Formula; Space group; Method; Transverse wave speed cT in a polycrystalline solid [km/s]; Debye characteristic temperature from elastic data [K]
PtCoB2; Amm2; HSE06; 2.359; 381.0
LaY5Sc2O12; P1; GGA-PBEsol; 3.490; 480.3
Ba2Ag2SO3; Fmmm; HSE06; 2.313; 287.0
Cd2Hg4Se5S; P1; Stillinger-Weber (force field); 1.789; 197.4
Sr6SbAs2Br3; C2/m; PET-OMat-S+D3(BJ) (machine-learned potential); 2.015; 206.4
InHg2AgSe2S2; Cm; PET-OMat-S (machine-learned potential); 1.493; 164.6
AlGa2N3; Imm2; GGA-PBEsol; 4.604; 683.8
Cu2HgGeTe2S2; Fmm2; PET-OMat-S (machine-learned potential); 1.820; 208.1